DFT results

* MnSn2 [I4/mcm, #140]: r²SCAN+DMFT at 600 K with a fixed double counting DMFT luminous transmittance of a 10 nm thick metallic film 13 %, energy gap of the paramagnetic phase in the DMFT optical-response calculation 0.0 eV, DMFT optical spectral weight below 0.5 eV relative to band theory 124 %, α_DMFT(λ = 5000 nm) 30.0 per μm, DMFT-calculated reflectivity R at λ = 5000 nm 85 %, DMFT solar absorptance of a flat surface 33.3 %
* α-Fe6Ga5: r²SCAN+DMFT at 600 K with a fixed double counting DMFT luminous transmittance of a 10 nm thick metallic film 24 %, energy gap of the paramagnetic phase in the DMFT optical-response calculation 0.0 eV, DMFT optical spectral weight below 0.5 eV relative to band theory 89 %, α_DMFT(λ = 5000 nm) 23.5 per μm, DMFT-calculated reflectivity R at λ = 5000 nm 81 %, DMFT solar absorptance of a flat surface 44.4 %
* FePd4 [I4/m, #87]: r²SCAN+DMFT at 600 K with a fixed double counting DMFT luminous transmittance of a 10 nm thick metallic film 26 %, energy gap of the paramagnetic phase in the DMFT optical-response calculation 0.0 eV, DMFT optical spectral weight below 0.5 eV relative to band theory 59 %, α_DMFT(λ = 5000 nm) 33.8 per μm, DMFT-calculated reflectivity R at λ = 5000 nm 86 %, DMFT solar absorptance of a flat surface 30 %